Calculated properties

At the PBEsol level, tetragonal Ti<sub>5</sub>Ru<sub>3</sub> (#123) (remark: without LO-TO splitting) shows an ω<sub>max</sub>(Γ) of 341 1/cm. According to r²SCAN, the P 2p photoelectron line of hexagonal SrAgP (#194) (reference: CoP, in space group 62) has a binding energy relative to the valence band maximum of 128.31 eV, a core-level ΔE<sub>b</sub> of -1.19 eV, an initial-state term of the binding energy shift ΔE<sub>B</sub> of -1.49 eV and a final-state contribution to the core-level shift of 0.29 eV. At the r²SCAN with HSE06 band edges level, the N<sub>Se</sub> defect in wurtzite-stannite Cu<sub>2</sub>MgSiSe<sub>4</sub> (site 2a at 0 0.7 0.34, in the growth that favours it most) (remark: further charges may be stable) shows a charge-state 0 formation energy (E<sub>F</sub> at the VB maximum) of 2.63 eV and a charge-state -1 formation energy (E<sub>F</sub> at the VB maximum) of 3.09 eV. At the r²SCAN level, Y3PuS6 (P21/m) shows an average Bader volume of Y of 14.5 Å^3, an average Bader volume of Pu of 20.3 Å^3 and an average Bader volume of S of 28.7 Å^3. According to MACE-MPA-0+D3(BJ) (machine-learned potential), trigonal ZrSn<sub>2</sub>S<sub>4</sub>Se<sub>2</sub> (#156) (+3% uniaxial strain along [11-20], other dimensions held) has a softest optical mode frequency at q = 0 (negative if unstable) of 20.51 1/cm. According to optPBE-vdW, the Ga<sub>Sn</sub> defect in tetragonal Sc<sub>2</sub>Pd<sub>2</sub>Sn (#127) (1 in 6) (remark: doubtful: it includes the strain energy of another functional's geometry) has an energy of substitution of 0.3 eV. According to r²SCAN, orthorhombic CaCuScTeS<sub>2</sub> (#63) (remark: elastically unstable) has a stiffness coefficient c<sub>44</sub> of -3.9 GPa, a stiffness coefficient c<sub>55</sub> of 30.2 GPa and a stiffness coefficient c<sub>66</sub> of 31.2 GPa. According to PBEsol, orthorhombic ordered GdMnSi<sub>2.5</sub>Ge<sub>0.5</sub> (#38) has a bulk modulus K of 117 GPa. According to r²SCAN+rVV10, Fm-3m Au(111) on I4/mmm Bi2O2Te(103) has a shortest interfacial contact distance of 2.43 angstrom and an interface dipole Δ of 0.885 eV. According to r²SCAN with spin–orbit coupling, n-type carriers in orthorhombic AgNbS<sub>3</sub> (#63) (remark: The undoped crystal's own electrons and holes change the coefficient by 10 μV/K or more up to 10²⁰ per cm³ at 300 K, up to 10²⁰ at 600 K and up to 10²⁰ at 900 K, and the second set's often at heavier doping and lower temperature too. Those values, of which some even have their sign reversed, hang on the overlap, and on giving electrons and holes the same relaxation time. r2SCAN can close a real gap. HSE06 gives these bands a gap of 0.29 eV) has a highest power factor normalised by the relaxation time at 300 K of 3.2 ×10¹⁰ W/(m K² s), a highest power factor normalised by the relaxation time at 600 K of 11 ×10¹⁰ W/(m K² s) and a highest power factor normalised by the relaxation time at 900 K of 20 ×10¹⁰ W/(m K² s). At the r²SCAN level, a tetragonal copper(II) chromite(110) slab (#141) (outermost layer a half layer of Cu, subsurface 2 O) shows an outward relaxation of surface Cu atoms relative to the slab center of -0.72 angstrom. At the r²SCAN level, TiWIr6 (P-6m2) shows a plasma frequency of 4.76 eV, a Fermi velocity v<sub>F</sub> (rms) of 5.97 ×10⁵ m/s, a ρ·λ of 13.5 ×10⁻¹⁶ Ω m², a lowest free-carrier plasma energy of 4.42 eV, a ħω_p (max) of 5.37 eV and a ρ<sub>0λ</sub> along the best axis of 10.3 ×10⁻¹⁶ Ω m².